First-principles data

## SrTlCs2Br5 (Pm, #6)
r2SCAN results
total magnetic moment per formula unit: 0.00 μB

## GaPtMnV (F-43m, #216)
r2SCAN results
magnetic moment per formula unit: 1.17 μB

## Ca7ZrB6O18 (R-3, #148)
r2SCAN results
total spin moment per formula unit: 0.00 μB

## PbTbCuSe3 (Pnma)
r2SCAN results
remark: 4f moments left out
magnetic moment: 0.00 μB per formula unit